Computed values

Compound & Symmetry & Case & measured & Functional & Remark & Result \\
\hline
NiSi (001) on top of ScAs (100) & - & - & - & r2SCAN+rVV10 & - & work of separation W_sep 1.55 J/m²; shortest interatomic distance across the interface 2.38 angstrom; work function of the film minus that of the substrate 0.20 eV \\
VFe3 & Pm-3n, #223 & - & - & HSE & doubtful & magnetic moment 1.37 μB/atom \\
KNdGeS4 & P21, #4 & calculated at 300 K & - & r2SCAN+rVV10 & - & median velocity of phonons carrying heat along the worst-conducting direction 1.1 km s⁻¹; median relaxation time τ of the heat carriers in the most thermally resistive direction 10 ps \\
lanthanum ditelluride (100) surface & P4/nmm, #129 & LaTe2 termination above LaTe2 & - & r2SCAN+rVV10 & - & out-of-plane displacement of outer lanthanum atoms (positive away from the slab centre) -0.33 angstrom \\
BaIrGa3 & Imma, #74 & - & - & r²SCAN & - & calculated SOC-corrected band gap 0.00 eV \\
CuMg14VO16 & Pmmm, #47 & - & - & HSE & - & calculated band gap in one spin channel 4.79 eV \\
manganese metagermanate & P63/mmc, #194 & - & - & HSE & - & calculated energy gap 1.51 eV \\
Ga3AsSb2 & P3m1, #156 & pressure: 6 GPa & - & DFT-LDA & - & volume per atom 23.9 Å^3/atom \\
Nb4VW3 & Pmmm, #47 & - & - & r²SCAN & - & Nb 4d partial density of states at the Fermi level per eV per Nb atom 0.65; V 3d partial density of states at the Fermi level per eV per V atom 1.31; W 5d partial density of states at the Fermi level per eV per W atom 0.58 \\
Ag3CuAl4Te8 & P-4, #81 & - & - & r²SCAN & - & CBM effective mass 0.14 m_e \\
Mn2Ge & P63/mmc, #194 & strained +1.5% in shear between [0001] and [11-20] & - & GGA-PBEsol & - & density of states within about 0.2 eV of the Fermi energy 0.936 states/eV per atom; DOS spin polarization near E_F -19.74 %; largest single-site spin moment (m_max) 2.164 μ_B; ΔE vs. the undeformed cell 0.243 meV per atom; shear stress σ_s 0.461 GPa \\
CdZnO2 (010) surface & Pna21, #33 & slab thickness = 3.4 Å & - & HSEsol & - & surface EA 3.92 eV \\
C2H8CdCl3N & P21/c, #14 & - & - & r2SCAN+rVV10 & - & elastic stiffness C44 8.5 GPa; elastic stiffness C55 5.7 GPa; elastic stiffness C66 6.4 GPa; elastic stiffness C15 2.1 GPa; elastic stiffness C25 0.3 GPa; elastic stiffness C35 -6.0 GPa \\
Ta2NbW2Si4 & C2/m, #12 & - & - & PBEsol+DMFT & - & largest screened d-shell local moment in the paramagnetic phase 0.074 μ_B; largest instantaneous d-shell magnetic moment 1.698 μ_B; mass enhancement m*/m 1.017 \\
CdI2-type manganese iodide & - & - & ordered moment = 4.6 μB (trigonal, for Mn, 1.3 K) & optB86b-vdW & - & maximum local magnetic moment 4.39 μ_B; magnetization 0.00 T; energy of the lowest non-ferromagnetic order relative to the ferromagnetic state -21 meV per magnetic atom \\
Ca3Cu2Ni(PO4)4 & P21, #4 & - & - & HSE & - & calculated energy gap 3.78 eV \\